Task: estimate the r2SCAN meta-GGA result for a dilute Si solute in MgN6Zr5 (C2/m) (remark: it replaces Zr).
Answer: heat of solution at saturation 3.77 eV and change of volume -4.7 Å³ per solute atom

Q: What does r2SCAN meta-GGA give for Al4Ga2LaNi (P4/mmm)?
A: The resistivity times mean free path along worst axis is 29.6 ×10⁻¹⁶ Ω m².